First-principles data

When Te–Ga in 2 µm of silicon, doped to 5e15 cm⁻³ is calculated with VASP (PBE, one k-point), the energy of the first level with respect to the valence band maximum (VBM) is 0.836 eV, the trap depth Ec − Et of the last level is 0.318 eV and the dark current density (log10) is -20.0 A/cm².